First-principles data

| crystal | symmetry | method | result |
|---|---|---|---|
| TaSiC<sub>2</sub> | Pm | LDA | cell volume (Z = 5) 236.8 Å³ |
| Ag<sub>5</sub>ZnGa<sub>2</sub> | Immm | r²SCAN | cell volume (Z = 2) 275.0 Å³ |